DFT results

Compound, Symmetry, Method, Result
MgZr₂In, "Fm-3m, cubic", DFT (PBEsol), unit-cell volume 339.7 Å³; number of atoms in the cell 16; volume per atom 21.23 Å³
tin(II) selenide (SnSe), "I4mm, tetragonal", r²SCAN+rVV10, volume of the unit cell 108.2 Å³; number of formula units Z 2; volume per atom 27.04 Å³
Zn₃₆SiSe₃₅, "P31m, trigonal", DFT (r2SCAN), volume of the conventional unit cell 1638 Å³; number of formula units Z 1
KSn(SO4)F, P-1, PBE0, unit-cell volume 280.0 Å³; number of formula units Z 2; volume per atom 17.50 Å³
K₄AgCl₅, "R-3m, rhombohedral", PBEsol+D3, "volume of the unit cell (hexagonal axes, 30 atoms) 817.2 Å³"
V2Fe3In, P-3m1, DFT (PBEsol), unit cell volume 74.76 Å³; number of formula units Z 1
L12 ZrPt₃, "Pm-3m, cubic", DFT (PBEsol), cell volume V (Z = 1) 63.85 Å³
FePt2Ni, P2/m, SCAN+rVV10, unit-cell volume (Z = 1) 52.75 Å³
C₁₀H₁₆O₂, "P2₁, monoclinic", r²SCAN+rVV10, volume of the conventional unit cell 429.5 Å³; number of formula units Z 2
CoSBr, C2/m, DFT-LDA, unit cell volume 213.3 Å³; number of atoms in the cell 12
BaSrY₂F₁₀, "C2/m, monoclinic", PET-MAD-S 1.6 (machine-learned potential), cell volume 574.9 Å³; number of atoms in the cell 28
V3Mo5, Im-3m, mBEEF, volume of the unit cell (16 atoms) 231.9 Å³
K3YH6, P21/c, DFT (r2SCAN), cell volume (20 atoms) 399.6 Å³
GaPb₃, "Fm-3m, cubic", PET-OMat-S (machine-learned potential), unit cell volume (Z = 4) 472.9 Å³
Ti3InN, Pm-3m, DFT (r2SCAN), volume of the unit cell (5 atoms) 73.13 Å³
SiP₂S, "Pmmn, orthorhombic", rev-vdW-DF2, cell volume (8 atoms) 172.0 Å³
Ga₄Al₂PSb₅, "P3m1, trigonal", DFT (PBEsol), conventional cell volume (Z = 1) 326.8 Å³
RbCoMnSe₃, "P2₁/m, monoclinic", DFT (r2SCAN), volume of the conventional unit cell (Z = 2) 322.1 Å³
BaYAgS2Te, Cmcm, PET-MAD-S 1.6 (machine-learned potential), volume of the unit cell 687.7 Å³; number of atoms in the cell 24
MgZnSe2, P3m1, SevenNet-l3i5 (machine-learned potential), unit cell volume 406.5 Å³; number of formula units Z 4
Sb(SO4)F, P21/m, r²SCAN+rVV10, cell volume 215.7 Å³; number of formula units Z 2; volume per atom 15.41 Å³
Ba₅Mn₃O₁₀, "I4/mmm, tetragonal", PBE+U, volume of the conventional unit cell (36 atoms) 579.2 Å³; volume per atom 16.09 Å³
LaHg₂Bi, "P4/mmm, tetragonal", DFT (PBEsol), volume of the conventional unit cell (4 atoms) 107.0 Å³
HfZn₃, "P6₃/mmc, hexagonal", DFT (r2SCAN), cell volume V (8 atoms) 125.1 Å³
Nd2Hf2O7, Fd-3m, DFT (r2SCAN), unit-cell volume 1213 Å³; number of formula units Z 8
L12 trinickel aluminide, -, DFT (PBE), volume of the unit cell (Z = 1) 45.36 Å³
BaSrRuO4, I4mm, DFT (r2SCAN), unit cell volume 203.3 Å³; number of atoms in the cell 14
Ca3TeO6, R-3, HSE12s, unit cell volume (hexagonal axes) 393.8 Å³; number of formula units Z 3
GeGaSb3Te7, P3m1, rev-vdW-DF2, unit cell volume (12 atoms) 364.9 Å³; volume per atom 30.41 Å³
LaYSc₂O₆, "I-42m, tetragonal", DFT-LDA, unit cell volume 243.9 Å³; number of formula units Z 2
TiCoCl₆, "R3, rhombohedral", DFT-LDA, "unit cell volume (hexagonal axes, 24 atoms) 485.8 Å³"
gallium orthovanadate (GaVO₄), "Cmcm, orthorhombic", PET-MAD-S 1.6+D3(BJ) (machine-learned potential), unit cell volume (24 atoms) 272.7 Å³; volume per atom 11.36 Å³